{"formula": "CoCrO4", "sg": "Cmcm", "case": "(112) surface, ending in O over O, O and CrO", "xc": "r2SCAN+U", "change in distance of the outermost O atoms from the slab midplane on relaxation [Å]": 0.36}
{"formula": "MnPdZn(102)", "sg": "P4/mmm", "xc": "r²SCAN", "surface formation energy [J/m²]": 1.6}
{"formula": "Fe2C", "sg": "Pbcn", "experimental value": "Fe2C (phase not stated): formation enthalpy 20.6 kJ/mol, or 0.0712 eV/atom (298 K)", "xc": "r²SCAN", "E_f [eV atom⁻¹]": 0.2}
{"formula": "PbMgBr4", "sg": "P2/m", "xc": "r2SCAN+rVV10 shifted to the HSE06 gap", "direct absorption onset at α = 1 μm⁻¹ [eV]": 4.40, "calculated E_onset − Eg [eV]": 0.65, "direct absorption onset at α = 10 μm⁻¹ [eV]": 4.55, "α at 589 nm (direct transitions only) [per μm]": 0.00, "ideal solar cell efficiency for a 0.5 μm thick absorber with direct absorption only [%]": 0.0}
{"formula": "Rb2LaGaO4", "sg": "I-4", "xc": "r²SCAN", "r2SCAN gap without SOC [eV]": 3.57}
{"formula": "SrIn2P2", "sg": "P63/mmc", "xc": "r2SCAN+rVV10", "effective mass of electrons in the (001) plane [m_0]": 0.14, "electron m* (∥ c) [m_0]": 0.095}
{"formula": "KMo3Se3", "sg": "P63/m", "case": "hole transport", "xc": "r2SCAN with spin–orbit coupling", "remark": "The undoped crystal's own electrons and holes change the coefficient by 10 μV/K or more up to 10²⁰ per cm³ at 300 K, up to 10²⁰ at 600 K and up to 10²⁰ at 900 K, and the second set's often at heavier doping and lower temperature too. Those values, of which some even have their sign reversed, hang on the overlap, and on giving electrons and holes the same relaxation time. r2SCAN can close a real gap. HSE06 gives these bands no gap", "Seebeck coefficient S at T = 600 K and doping concentration 1e+18 cm⁻³ [μV K⁻¹]": -2, "Seebeck coefficient S at T = 600 K and doping concentration 1e+19 cm⁻³ [μV K⁻¹]": -1, "Seebeck coefficient S at T = 600 K and doping concentration 1e+20 cm⁻³ [μV K⁻¹]": -1}
{"formula": "HfTiVSe6", "case": "neutral selenium vacancy (next to 2 Ti and 1 V) in a sheet, periodic cell with 27 atoms", "xc": "GGA-PBEsol", "workfunction [eV]": 5.1}
{"formula": "6H-perovskite Ba3LuRu2O9", "xc": "r2SCAN with spin–orbit coupling", "magnetocrystalline anisotropy energy per unit volume [MJ/m³]": -3.41, "magnetocrystalline anisotropy (MCA) [meV per magnetic atom]": -2.3}
{"formula": "NaO2Cl(100)", "sg": "C2/c", "case": "film 14.5 angstroms in thickness", "xc": "GGA-PBEsol", "surface formation energy [J/m²]": 0.2}
{"formula": "AgIrS2", "sg": "P21/m", "xc": "r²SCAN", "formation energy relative to the convex hull [meV per atom]": 0.0, "E_coh [eV atom⁻¹]": 4.37, "ρ [g/cc]": 7.71, "E_form (SOC) [eV atom⁻¹]": -0.396}
{"formula": "1T-TiSe2", "case": "titanium-site molybdenum, 1 out of 9", "xc": "rVV10", "energy of substitution [eV]": 2.4}
{"formula": "TiRu3B", "sg": "Pm-3m", "xc": "MS1", "V/N [A^3/atom]": 13}
{"formula": "SnPtS3Se", "sg": "Cm", "case": "ε = +3% along [001], all other strain components zero", "xc": "HSE06+D3(BJ)", "remark": "without LO-TO splitting", "top zone-centre optical mode [cm-1]": 340}
{"formula": "Nb4PbC2", "sg": "R-3m", "case": "lattice parameters set to Nb4GaC2 values", "xc": "HSE", "density of states within about 0.2 eV of the Fermi energy [states/eV per atom]": 0.472}
{"formula": "Mn3Cr5", "sg": "Im-3m", "xc": "GGA-PBEsol", "ρ [g/cc]": 8.128, "mean distance to the closest neighbouring atom [Å]": 2.415, "cell parameter a [Å]": 5.578, "average distance from the Mn site to its 8 nearest neighbors [Å]": 2.415}